Simulation summary

| compound | space group | system | theory | remark | theoretical band gap [eV] |
|---|---|---|---|---|---|
| Al12Si | #204 | - | r2SCAN meta-GGA | - | 0.00 |
| lanthanum borate | #63 | - | r2SCAN meta-GGA | - | 4.81 |
| RaCuAs | #194 | - | r2SCAN+rVV10 | - | 0.00 |
| Y2ScAlO6 | C2/m | - | GW (G₀W₀@HSE06) | - | 6.53 |
| C3H15Mo3N3S4 | P-1 | - | HSE06 hybrid DFT | - | 1.14 |
| PdSe2Br6 | #2 | at 1 GPa | optB88-vdW | - | 1.07 |
| Li2NdPmSe4 | #10 | - | r2SCAN meta-GGA | 4f levels left out | 1.74 |
| Rb2Zn2PAs | P3m1 | - | DFT-LDA | - | 0.00 |
| MgCd4Se2Te3 | R3m | at 6 GPa | B3PW91 | - | 1.76 |
| VCo3Te4 | #215 | - | HSE06 hybrid DFT | - | 0.00 |
| Cd3ZnS3Te | P3m1 | at 4 GPa | TASK | - | 1.12 |
| C8O4Se2 | #58 | - | HSE06+D3 | doubtful: it relaxed to a cell whose proportions differ from the given one's by over 8% | 2.22 |
| Ca3Mg6Ge2Si3 | #176 | - | r2SCAN meta-GGA | - | 0.36 |
| CsSrFeF6 | Imma | - | HSE06 hybrid DFT | - | 4.87 |
| GaSiP3 | #62 | - | HSE06 hybrid DFT | - | 0.31 |
| V3ReW2P6 | #162 | - | r2SCAN meta-GGA | - | 0.00 |
| Y2MnZnC | #123 | - | r2SCAN meta-GGA | - | 0.00 |
| Y8PtTe4S3 | #166 | - | HSE06 hybrid DFT | - | 0.00 |
| RbK2RhH6 | #225 | - | r2SCAN meta-GGA | - | 3.58 |
| LaSeCl | Pnma | - | GW (G₀W₀@r2SCAN) | - | 2.58 |
| TiNbNi | #46 | - | HLE17 | - | 0.00 |
| Ca2CrN3 | #15 | - | r2SCAN meta-GGA | - | 0.08 |
| Sr3Cr2ZrO9 | #5 | - | HSE06 hybrid DFT | - | 2.44 |
| Sr3GeO5 | #215 | at 10 GPa | TPSSh | - | 3.67 |